Calculations on Au4Zn5Al [C2/m] with r²SCAN yield a ρλ along the worst axis of 13.2 ×10⁻¹⁶ Ω m².
Calculations on a cubic Sc4C3(100)/tetragonal BiOF(001) heterostructure with r2SCAN+rVV10 with HSE06 band edges yield a hole barrier from Sc4C3 into BiOF of 2.40 eV.
Calculations on Pr4Ge2Cl3 [P-3m1] with r²SCAN yield an electron–phonon coupling constant times mean square phonon energy in r2SCAN of 79 meV² and a r2SCAN logarithmically averaged phonon energy ħω_log of 12.3 meV.
Calculations on Cs2TlRuF6 [Fm-3m] with r²SCAN yield a volume of 20.0 Å³/atom.
Calculations on K3Pu2ZrTe6 [C2/m] with r2SCAN+rVV10 yield a V_zz at the Zr nucleus of 3.34 ×10²¹ V/m², a zirconium electric field gradient (EFG) asymmetry parameter of 0.79, an absolute value of eQV_zz/h at the zirconium nucleus of 14.2 MHz and a highest nuclear quadrupole resonance frequency of zirconium of 3.89 MHz.
With r2SCAN+U and HSE06, we obtain for Ni2MnSnO6 [R3] a static k value of 12.7.
With r²SCAN, we obtain for Mg5Ga6 [Cmmm] an elastic stiffness C44 of 10.1 GPa, an elastic stiffness C55 of 20.4 GPa and an elastic stiffness C66 of 45.0 GPa.
With r2SCAN+rVV10, we obtain for a cubic NiAl(110)/skutterudite IrAs3(110) junction (remark: this method failed a lab check: work of separation) a work of separation per unit area of 1.98 J/m^2.
Calculations on RuNi2Cu3 [Pm] (under biaxial strain of +1% in the (010) plane) with GGA-PBEsol yield a volume of 11.5 Å³/atom.
With r2SCAN+U+rVV10, we obtain for MnGa2I8 [C2/m] a T_N of 1.2 K, a mean-field transition temperature T_MF of 1.8 K, a T_CW of -2.2 K, a magnon energy bandwidth of 0.21 meV, a spin-wave velocity v_sw (maximum) of 0.17 km s⁻¹ and a slowest magnon speed of 0.06 km s⁻¹.
With r²SCAN, we obtain for EuMg5As4 [P-3m1] a spin polarization of the current of 100 %.
Calculations on K5AsS4Cl2 [Amm2] with r2SCAN with spin–orbit coupling yield a spin-splitting energy ΔE (VB) of 0.00 meV and a conduction-band spin splitting Δ_c of 0.00 meV.
With r2SCAN+rVV10, we obtain for ScSbTe3 [R3m] (temperature: 300) a max. principal κ_L (300 K, BTE, r2SCAN) of 3.51 W m⁻¹ K⁻¹, an average lattice thermal conductivity κ_L at 300 K without isotope scattering (Boltzmann transport equation, r2SCAN) of 2.81 W m⁻¹ K⁻¹, a fractional four-phonon contribution to the inverse lifetime of heat-carrying phonons at 300 K from Boltzmann transport theory at the r2SCAN level of 8.3 %, a phonon mean free path at 50% cumulative lattice thermal conductivity at 300 K (BTE, r2SCAN) of 28.6 nm, a lattice thermal conductivity κ_a at 300 K from r2SCAN BTE calculations of 3.51 W m⁻¹ K⁻¹ and a b-axis lattice thermal conductivity at 300 K from the Boltzmann transport equation with r2SCAN of 3.51 W m⁻¹ K⁻¹.
With r²SCAN, we obtain for TiNb2Ge6(001) [C222] (film thickness 20.3 Å) an E_vac − E_F of 4.17 eV.
With r²SCAN, we obtain for LaNiIrAs2 [P4/nmm] an imaginary dielectric function ε_2 (interband only) at 0.5 eV of 72, an imaginary dielectric function ε_2 (interband only) at 0.75 eV of 36, an imaginary dielectric function ε_2 (interband only) at 1 eV of 25, an imaginary dielectric function ε_2 (interband only) at 1.25 eV of 19, an imaginary dielectric function ε_2 (interband only) at 1.5 eV of 13 and an imaginary dielectric function ε_2 (interband only) at 2 eV of 9.4.
Calculations on a two-dimensional (2D) nanosheet of MgV2O2F8 with LDA+U yield an electron affinity χ of 5.99 eV.
With r2SCAN with HSE06 band edges, we obtain for As on Si's site in MgSiP2 [Pna21] a trap level E_t − E_v (+1/0) of 1.49 eV, a donor ionization energy (+1/0) of 1.05 eV, an acceptor ionization energy (0/-1) of 1.91 eV and a trap depth E_c − E_t (0/-1) of 0.64 eV.
With optB88-vdW, we obtain for Nb5Au2 [I4/mmm] a density of states N(E) averaged over approximately E_F ± 0.4 eV of 0.924 states/eV per atom.
Calculations on delafossite LuAgO2 [R-3m] (at 600 K) with r²SCAN yield a median MFP of heat-carrying phonons of 13 nm, a median phonon group velocity (heat-carrying modes) of 2.5 km s⁻¹ and a median heat-carrier lifetime of 5.0 ps.
Calculations on amorphous Sb22As14Se64 with r2SCAN+rVV10 (remark: a learned potential made the glass) yield a volumetric mass density of 4.92 g/cm^3.
Calculations on C10H8Cl2Fe [C2/c] with r2SCAN+rVV10 shifted to the HSE06 gap yield a threshold energy for direct absorption of 1 per micrometer of 5.03 eV, a theoretical optical absorption onset relative to E_g of 0.14 eV, a threshold energy for direct absorption of 10 per micrometer of 6.49 eV, an optical absorption coefficient for vertical transitions at a wavelength of 589 nm of 0.00 per μm and an ideal solar cell efficiency for a 0.5 μm thick absorber with direct absorption only of 0.0 %.
Calculations on NiV(BO3)2 [P-1] with r2SCAN+U yield a Ni 3d orbital occupancy per atom of 8.2, a Ni 3d-band center vs. VBM (occupied states) of -2.88 eV, a V 3d orbital occupancy per atom of 2.9, a V 3d-band center vs. VBM (occupied states) of -3.29 eV, a B 2p orbital occupancy per atom of 1.0 and a B 2p-band center vs. VBM (occupied states) of -5.70 eV.
Calculations on Y2Pd2In [C2/c] with r²SCAN yield a V_zz at the In nucleus of -4.75 ×10²¹ V/m², an indium electric field gradient (EFG) asymmetry parameter of 0.46, an absolute value of eQV_zz/h at the indium nucleus of 88.6 MHz and a highest nuclear quadrupole resonance frequency of indium of 14.5 MHz.
Calculations on Mg3TiTa3N8 [R-3m] with r²SCAN yield a partial DOS of Ti 3d states at E_F per eV and Ti atom of 0.23, a partial DOS of Ta 5d states at E_F per eV and Ta atom of 0.49 and a partial DOS of N 2p states at E_F per eV and N atom of 0.083.